Calculations on Pd3In [Pmmn, No. 59] with DFT-PBEsol yield a unit cell volume (Z = 2) of 125.2 Å³ and a volume per atom of 15.65 Å³.
With DFT-HSE06, we obtain for sodium metaborate [R-3c, No. 167] a volume of the conventional unit cell (hexagonal axes) of 1259 Å³ and a number of atoms in the cell of 72.
With PET-OMAD-S (machine-learned potential), we obtain for Pt4Pd3Au5 [Cm, No. 8] a unit cell volume (Z = 2) of 375.0 Å³.
With DFT-r2SCAN, we obtain for ordered Sn0.25Si0.5Ge0.25O2 [P1, No. 1] a unit cell volume of 181.8 Å³ and a number of atoms in the cell of 12.